First-principles data

TiRh5 (Cmmm) was studied in PET-OMAD-S (machine-learned potential), where its minimum optical phonon frequency ω_min at the Γ point (imaginary modes negative) equals 141.7 1/cm.
BaSrO2 (P-3m1) was studied in MACE-MPA-0 (machine-learned potential), where its ΔEf equals -2.66 eV atom⁻¹.
Hf5Ir3 (P63/mcm) was studied in r²SCAN, where its ΔEf equals -0.85 eV atom⁻¹.
Within r²SCAN, CuBe2GaTe4 (I-42m) is found to have a phonon-induced slope of Eg(T) at room temperature without thermal expansion of -0.23 meV/K, a zero-point vibrational correction to the bandgap without lattice expansion of -45 meV and a vibrational correction to the static bandgap at room temperature without lattice expansion of -94 meV.
CaCu2F12 (P-4m2) was studied in r2SCAN+rVV10, where its magnetization M equals 0.00 μ_B/atom.
Within r²SCAN, indium-site iron (Fe_In) in a-InGaZnO4 (mean of the individual site values) (remark: the same calculation in HSE06 failed its lab check; a learned potential made the glass) is found to have an ε(0/+) − Ev of 0.51 eV and an ε(−/0) − Ev of 2.29 eV.
FePt (P4/nmm) was studied in HSE (remark: doubtful: it relaxed to a cell whose proportions differ from the given one's by over 8%), where its minimum optical phonon frequency ω_min at the Γ point (imaginary modes negative) equals 83.45 1/cm.
LaPtCuIn2 (P4/nmm) was studied in r²SCAN, where its electronic density of states at the Fermi level N(EF) equals 0.72 per eV per atom.
BaAu4Si (Cmcm) was studied in r²SCAN, where its reflectivity (450 nm) equals 54 %, its reflectivity (550 nm) equals 59 %, its reflectivity (633 nm) equals 63 % and its reflectivity (650 nm) equals 64 %.
Sc5AsTe5 (C2/m) was studied in r2SCAN+rVV10, where its scandium 3d density of states at the Fermi energy per eV per scandium atom equals 0.82, its arsenic 4s density of states at the Fermi energy per eV per arsenic atom equals 0.003, its arsenic 4p density of states at the Fermi energy per eV per arsenic atom equals 0.046, its tellurium 5s density of states at the Fermi energy per eV per tellurium atom equals 0.002 and its tellurium 5p density of states at the Fermi energy per eV per tellurium atom equals 0.063.
Within r2SCAN+rVV10 with HSE06 band edges, CaCd2P2(0001) [P-3m1] on a BaMg2Sb2(0001) [P-3m1] substrate is found to have a band offset VBM(CaCd2P2) − VBM(BaMg2Sb2) of -0.162 eV and a band offset CBM(CaCd2P2) − CBM(BaMg2Sb2) of 0.290 eV.
Within r²SCAN, LiCa2ScSe4 (P2/m) is found to have a r²SCAN bandgap excluding SOC of 1.27 eV.
Within r2SCAN+rVV10, Ag2CuBr4 (I-42m) is found to have an effective mass of electrons in the (001) plane of 7.7 m₀ and an electron effective mass along c of 21 m₀.
Within r²SCAN, Sc2GeAs (R-3m) is found to have a scandium electric field gradient (Vzz) of -0.45 ×10²¹ V/m², an EFG asymmetry parameter η at the Sc site of 0.00, a magnitude of the Sc quadrupole coupling constant of 2.40 MHz, a frequency of the uppermost Sc NQR line of 0.514 MHz, a germanium electric field gradient (Vzz) of -13.3 ×10²¹ V/m² and an EFG asymmetry parameter η at the Ge site of 0.00.
Within r2SCAN shifted to the HSE06 gap, Rb2NaGaO3 (C2/m) is found to have a refractive index extrapolated to infinite wavelength of 1.69, an electronic dielectric constant of 2.86, a refractive index at 589 nm of 1.72, a long-wavelength birefringence of 0.030, a birefringence value (Δn) at λ = 589 nm of 0.032 and an Abbe's number of 35.
Within r2SCAN+rVV10, ZrTeS (R3m) is found to have a ΔV_vac across the monolayer of 0.05 eV, an overall nucleus-to-nucleus thickness of the 2D sheet of 3.18 Å, a single-layer strain on separation from the parent crystal of 0.0 %, a layer-to-layer distance in the crystal of 6.47 Å and a shortest distance between atoms in adjacent layers of 3.97 Å.